Simulation summary

## (AlxRh1−x)2O3 (x = 0.75) [R-3c, #167], statistically disordered mixed crystal
r2SCAN results
mixing energy: 42.3 meV atom⁻¹
regular-solution coefficient of the mixing energy: 0.564 eV per shared site
crystallographic density Dx: 5.13 g/cm³
relative volume deviation from Vegard's law: 0.7 %

## Ca3Zn6Ga5 [Pmmn]
r2SCAN results
unscreened plasma frequency: 4.18 eV
square root of the mean-square Fermi velocity: 6.80 ×10⁵ m/s
product of resistivity and mean free path: 20.0 ×10⁻¹⁶ Ω m²
ωp,min: 3.64 eV
maximum plasma energy ħω_p: 4.89 eV
product of resistivity and electron mean free path along the most favourable axis: 14.4 ×10⁻¹⁶ Ω m²